TaCo2As3 (P-6) by r2SCAN+rVV10 → volume 15.2 Å³ per atom
Sr2MgSb2 (Cmc2_1), Sr-on-Mg antisite defect (SrMg), in the growth that favours it most by r2SCAN+rVV10 with HSE06 band edges → formation energy with Fermi level in mid gap 0.84 eV
K4BiTa3O12 (Im-3m) by DFT-r2SCAN → nearest neighbours (Ta–O) 1.96 Å, nearest neighbours (Bi–O) 2.07 Å, nearest neighbours (K–O) 2.85 Å
Ba7Ca2Si12O15(CN2)6N8 (P1) by PBE0 → net moment 0.00 μB per atom
ullmannite-type BiIrTe by DFT-r2SCAN → energy of formation -0.29 eV per atom
ordered Mg0.75Zn0.25Te (P-43m), N-on-Te substitution (NTe) by r2SCAN+rVV10 with HSE06 band edges (remark: further charges may be stable) → transition level above valence band (0/-1) 0.41 eV, transition level below conduction band (0/-1) 2.42 eV
Ag3NbO4 (C2/c) by DFT-HSE06 → calculated band gap 2.09 eV
In2Sn5 (R-3m) by DFT-PBEsol → volume 26.2 Å³ per atom
LiNbO3-type ZnTiO3 (R3c), Al-on-Zn substitution (AlZn) by r2SCAN with HSE06 band edges (remark: further charges may be stable) → unpaired electrons (charge +1) 0.00, unpaired electrons (charge 0) 1
TaNbP2O10 (Amm2) by HISS → transverse speed of sound in a polycrystal 3.288 km/s, elastic Debye temperature 465.1 K
BaMgPdAl (R3m) by DFT-r2SCAN → mean Bader charge (Ba) 1.12 e, mean Bader charge (Mg) 1.19 e, mean Bader charge (Pd) -2.68 e, mean Bader charge (Al) 0.36 e
Na2LiRhCl6 (R3), +0.8% uniaxial strain along [0001] by DFT-PBEsol (remark: without LO-TO splitting) → top optical phonon 331 cm⁻¹
C31H41ClCuN5O (P1) by r2SCAN+rVV10 → field gradient Vzz (Cu) 6.35 ×10²¹ V/m², field gradient's asymmetry (Cu) 0.34, quadrupole coupling size (Cu) 33.8 MHz, highest NQR line (Cu) 17.2 MHz, field gradient Vzz (O) -14.9 ×10²¹ V/m², field gradient's asymmetry (O) 0.23
Sr2Pt2Sn3 (C2/m) by DFT-r2SCAN → resistivity times mean free path along worst axis 27.8 ×10⁻¹⁶ Ω m²
Sc2HfSi2 (P4/mbm) by DFT-r2SCAN → mean interband ε2 from 800 to 2500 nm 29
4H-SrMnO3 (P63/mmc) by r2SCAN+U → energy of formation -2.55 eV per atom